Simulation summary

Calculations on cesium ytterbium bismuth arsenide (Cs2Yb2BiAs) (space group P4mm, No. 99) with r2SCAN+rVV10 yield a DOS effective mass md* of the conduction band of 0.43 m_0, a CB effective density of states at 300 K of 7e+18 cm⁻³, an E_CB2 − E_CB1 of 0.10 eV and a VB1–VB2 splitting of 0.00 eV.

Calculations on CaFeO3 (space group P-1) with r2SCAN+U yield a DOS effective mass md* of the conduction band of 4.3 m_0, a CB effective density of states at 300 K of 2.2e+20 cm⁻³, a CB1–CB2 separation within the CBM spin channel of 0.19 eV, a hole eff. mass of 5.6 m_0, a density of states effective mass of holes of 8.5 m_0 and a NV (300 K) of 6.2e+20 cm⁻³.

Calculations on Na2FeSe2 (space group Ibam) with r²SCAN yield a DOS effective mass md* of the conduction band of 7.0 m_0, a CB effective density of states at 300 K of 4.6e+20 cm⁻³, a CB1–CB2 separation within the CBM spin channel of 0.01 eV, a hole eff. mass of 7.1 m_0, a density of states effective mass of holes of 12 m_0 and a NV (300 K) of 1.1e+21 cm⁻³.

Calculations on rubidium uranium chloride (Rb2UCl5) (space group Pnma, No. 62) with r2SCAN+U yield a DOS effective mass md* of the conduction band of 15 m_0, a CB effective density of states at 300 K of 1.4e+21 cm⁻³, a CB1–CB2 separation within the CBM spin channel of 0.00 eV, a ΔE from CBM to opposite-spin CBM of 0.64 eV, a density of states effective mass of holes of 20 m_0 and a NV (300 K) of 2.2e+21 cm⁻³.

With r²SCAN, we obtain for chalcopyrite ZnGeN2 a DOS effective mass md* of the conduction band of 0.19 m_0, a CB effective density of states at 300 K of 2.1e+18 cm⁻³, an E_CB2 − E_CB1 of 1.55 eV, a hole eff. mass of 0.86 m_0, a density of states effective mass of holes of 0.94 m_0 and a NV (300 K) of 2.3e+19 cm⁻³.

With r2SCAN+rVV10, we obtain for C10H17NO3S (space group P-1, No. 2) a DOS effective mass md* of the conduction band of 3.9 m_0, a CB effective density of states at 300 K of 2e+20 cm⁻³, an E_CB2 − E_CB1 of 0.03 eV, a hole eff. mass of 22 m_0, a density of states effective mass of holes of 12 m_0 and a NV (300 K) of 1e+21 cm⁻³.

Calculations on intermetallic RuIn3 (space group P4_2/mnm, No. 136) with r²SCAN yield a DOS effective mass md* of the conduction band of 1.8 m_0, a CB effective density of states at 300 K of 6.3e+19 cm⁻³, an E_CB2 − E_CB1 of 0.00 eV, a hole eff. mass of 0.43 m_0, a density of states effective mass of holes of 1.1 m_0 and a NV (300 K) of 3e+19 cm⁻³.

With r²SCAN, we obtain for KCuCl2F (space group I4/mcm) a DOS effective mass md* of the conduction band of 7.9 m_0, a CB effective density of states at 300 K of 5.6e+20 cm⁻³, a CB1–CB2 separation within the CBM spin channel of 0.00 eV, a hole eff. mass of 1.1 m_0, a density of states effective mass of holes of 1.4 m_0 and a NV (300 K) of 4e+19 cm⁻³.

With r²SCAN, we obtain for Cs2Co3(N3)8 (space group P21/c) a DOS effective mass md* of the conduction band of 21 m_0, a CB effective density of states at 300 K of 2.4e+21 cm⁻³, a CB1–CB2 separation within the CBM spin channel of 0.02 eV, a hole eff. mass of 46 m_0, a density of states effective mass of holes of 11 m_0 and a NV (300 K) of 8.7e+20 cm⁻³.

Calculations on thallium magnesium indium chloride (TlMgInCl6) (space group P-31c, No. 163) with r2SCAN+rVV10 yield a DOS effective mass md* of the conduction band of 0.88 m_0, a CB effective density of states at 300 K of 2.1e+19 cm⁻³, an E_CB2 − E_CB1 of 0.21 eV, a hole eff. mass of 0.91 m_0, a density of states effective mass of holes of 1.5 m_0 and a NV (300 K) of 4.7e+19 cm⁻³.

With r²SCAN, we obtain for Ca6ZrS8 (space group Fm-3m) a DOS effective mass md* of the conduction band of 1.9 m_0, a CB effective density of states at 300 K of 6.5e+19 cm⁻³, an E_CB2 − E_CB1 of 0.00 eV, a hole eff. mass of 1.4 m_0, a density of states effective mass of holes of 2.7 m_0 and a NV (300 K) of 1.1e+20 cm⁻³.

With r2SCAN+rVV10, we obtain for C8H22MnSi2 (space group P-1, No. 2) a DOS effective mass md* of the conduction band of 6.2 m_0, a CB effective density of states at 300 K of 3.9e+20 cm⁻³, a CB1–CB2 separation within the CBM spin channel of 0.08 eV, a hole eff. mass of 13 m_0, a density of states effective mass of holes of 8.9 m_0 and a NV (300 K) of 6.6e+20 cm⁻³.

Calculations on rubidium potassium molybdenum oxide (RbK2MoO4) (space group Fmm2, No. 42) with r2SCAN+U yield a DOS effective mass md* of the conduction band of 3.9 m_0, a CB effective density of states at 300 K of 1.9e+20 cm⁻³, a CB1–CB2 separation within the CBM spin channel of 0.08 eV, a hole eff. mass of 13 m_0, a density of states effective mass of holes of 14 m_0 and a NV (300 K) of 1.3e+21 cm⁻³.

With r²SCAN, we obtain for thallium lanthanum scandium oxide (TlLa2ScO6) (space group P2_1/c, No. 14) a DOS effective mass md* of the conduction band of 1.0 m_0, a CB effective density of states at 300 K of 2.7e+19 cm⁻³, an E_CB2 − E_CB1 of 0.06 eV, a hole eff. mass of 1.3 m_0, a density of states effective mass of holes of 1.3 m_0 and a NV (300 K) of 3.6e+19 cm⁻³.

Calculations on SmNaP4O12 (space group P2_1/c, No. 14) with r²SCAN yield a DOS effective mass md* of the conduction band of 0.59 m_0, a CB effective density of states at 300 K of 1.1e+19 cm⁻³, an E_CB2 − E_CB1 of 0.37 eV, a hole eff. mass of 8.7 m_0, a density of states effective mass of holes of 10 m_0 and a NV (300 K) of 8.4e+20 cm⁻³.

Calculations on RbK2UTe4 (space group P2/m) with r2SCAN+rVV10 yield a DOS effective mass md* of the conduction band of 7.8 m_0, a CB effective density of states at 300 K of 5.5e+20 cm⁻³, a CB1–CB2 separation within the CBM spin channel of 0.04 eV, a hole eff. mass of 1.2 m_0, a density of states effective mass of holes of 1.1 m_0 and a NV (300 K) of 2.9e+19 cm⁻³.

Calculations on Mg2CaSr3Ba2Si4O16 (space group P3m1, No. 156) with r²SCAN yield a DOS effective mass md* of the conduction band of 0.44 m_0, a CB effective density of states at 300 K of 7.3e+18 cm⁻³, an E_CB2 − E_CB1 of 0.39 eV, a hole eff. mass of 5.7 m_0, a density of states effective mass of holes of 8.4 m_0 and a NV (300 K) of 6.2e+20 cm⁻³.

With r2SCAN+rVV10, we obtain for RaGa2Te4 (space group I422) a DOS effective mass md* of the conduction band of 0.26 m_0, a CB effective density of states at 300 K of 3.3e+18 cm⁻³, an E_CB2 − E_CB1 of 2.18 eV, a hole eff. mass of 0.83 m_0, a density of states effective mass of holes of 2.0 m_0 and a NV (300 K) of 7e+19 cm⁻³.

With r2SCAN+rVV10, we obtain for C12H12N2S2 (space group P2_1/c, No. 14) a DOS effective mass md* of the conduction band of 4.5 m_0, a CB effective density of states at 300 K of 2.4e+20 cm⁻³, an E_CB2 − E_CB1 of 0.00 eV, a hole eff. mass of 3.9 m_0, a density of states effective mass of holes of 6.0 m_0 and a NV (300 K) of 3.7e+20 cm⁻³.

With r2SCAN+rVV10, we obtain for indium sulfide (InS) (space group R-3m, No. 166) a DOS effective mass md* of the conduction band of 0.18 m_0, a CB effective density of states at 300 K of 1.9e+18 cm⁻³, an E_CB2 − E_CB1 of 1.76 eV, a hole eff. mass of 0.42 m_0, a density of states effective mass of holes of 0.89 m_0 and a NV (300 K) of 2.1e+19 cm⁻³.

With r2SCAN+U, we obtain for lithium thallium manganese fluoride (LiTl2MnF6) (space group I4/mmm, No. 139) a DOS effective mass md* of the conduction band of 6.9 m_0, a CB effective density of states at 300 K of 4.5e+20 cm⁻³, a CB1–CB2 separation within the CBM spin channel of 2.98 eV, a ΔE from CBM to opposite-spin CBM of 2.09 eV, a hole eff. mass of 3.2 m_0 and a density of states effective mass of holes of 2.6 m_0.

Calculations on barium hafnium zirconium sulfide (Ba2HfZrS6) (space group Fm-3m, No. 225) with r2SCAN+rVV10 yield a DOS effective mass md* of the conduction band of 1.0 m_0, a CB effective density of states at 300 K of 2.6e+19 cm⁻³, an E_CB2 − E_CB1 of 0.00 eV, a hole eff. mass of 0.92 m_0, a density of states effective mass of holes of 2.7 m_0 and a NV (300 K) of 1.1e+20 cm⁻³.

With r²SCAN, we obtain for Sr2AmP2O8 (space group R-3m, No. 166) a DOS effective mass md* of the conduction band of 0.28 m_0, a CB effective density of states at 300 K of 3.7e+18 cm⁻³, a CB1–CB2 separation within the CBM spin channel of 0.95 eV, a ΔE from CBM to opposite-spin CBM of 0.44 eV, a hole eff. mass of 33 m_0 and a density of states effective mass of holes of 22 m_0.

With r2SCAN+rVV10, we obtain for NpNaSeS (space group R3m, No. 160) a DOS effective mass md* of the conduction band of 1.4 m_0, a CB effective density of states at 300 K of 4e+19 cm⁻³, a CB1–CB2 separation within the CBM spin channel of 0.04 eV, a hole eff. mass of 0.67 m_0, a density of states effective mass of holes of 1.7 m_0 and a NV (300 K) of 5.7e+19 cm⁻³.

Calculations on TcI3Br (space group P2_1/m, No. 11) with r2SCAN+rVV10 yield a DOS effective mass md* of the conduction band of 5.6 m_0, a CB effective density of states at 300 K of 3.3e+20 cm⁻³, a CB1–CB2 separation within the CBM spin channel of 0.13 eV, a hole eff. mass of 1.7 m_0, a density of states effective mass of holes of 1.8 m_0 and a NV (300 K) of 5.9e+19 cm⁻³.

Calculations on tin niobium fluoride (SnNbF6) (space group C2/m, No. 12) with r²SCAN yield a DOS effective mass md* of the conduction band of 2.6 m_0, a CB effective density of states at 300 K of 1e+20 cm⁻³, a CB1–CB2 separation within the CBM spin channel of 0.01 eV, a ΔE from CBM to opposite-spin CBM of 0.45 eV, a hole eff. mass of 7.8 m_0 and a density of states effective mass of holes of 10 m_0.

Calculations on ScAcTeO6 (space group P312, No. 149) with r²SCAN yield a DOS effective mass md* of the conduction band of 0.55 m_0, a CB effective density of states at 300 K of 1e+19 cm⁻³, an E_CB2 − E_CB1 of 2.44 eV, a hole eff. mass of 5.2 m_0, a density of states effective mass of holes of 4.8 m_0 and a NV (300 K) of 2.7e+20 cm⁻³.

With r2SCAN+rVV10, we obtain for CuInI3Br (space group P1) a DOS effective mass md* of the conduction band of 0.43 m_0, a CB effective density of states at 300 K of 7e+18 cm⁻³, an E_CB2 − E_CB1 of 1.93 eV, a hole eff. mass of 2.0 m_0, a density of states effective mass of holes of 2.7 m_0 and a NV (300 K) of 1.1e+20 cm⁻³.

With r2SCAN+rVV10, we obtain for CuSe2O5 (space group C2/c, No. 15) a DOS effective mass md* of the conduction band of 8.4 m_0, a CB effective density of states at 300 K of 6.1e+20 cm⁻³, a CB1–CB2 separation within the CBM spin channel of 0.00 eV, a hole eff. mass of 4.6 m_0, a density of states effective mass of holes of 3.5 m_0 and a NV (300 K) of 1.7e+20 cm⁻³.

Calculations on cesium rubidium tungsten sulfide (CsRbWS4) (space group P2_1/m, No. 11) with r2SCAN+rVV10 yield a DOS effective mass md* of the conduction band of 4.8 m_0, a CB effective density of states at 300 K of 2.6e+20 cm⁻³, an E_CB2 − E_CB1 of 0.00 eV, a hole eff. mass of 1.6 m_0, a density of states effective mass of holes of 3.2 m_0 and a NV (300 K) of 1.4e+20 cm⁻³.

Calculations on chalcopyrite AlLiTe2 with r2SCAN+rVV10 yield a DOS effective mass md* of the conduction band of 0.41 m_0, a CB effective density of states at 300 K of 6.5e+18 cm⁻³, an E_CB2 − E_CB1 of 0.48 eV, a hole eff. mass of 0.73 m_0, a density of states effective mass of holes of 0.74 m_0 and a NV (300 K) of 1.6e+19 cm⁻³.

With r2SCAN+U, we obtain for CsVP2O7 (space group P21/c) a DOS effective mass md* of the conduction band of 5.7 m_0, a CB effective density of states at 300 K of 3.4e+20 cm⁻³, a CB1–CB2 separation within the CBM spin channel of 0.00 eV, a ΔE from CBM to opposite-spin CBM of 1.28 eV, a hole eff. mass of 24 m_0 and a density of states effective mass of holes of 12 m_0.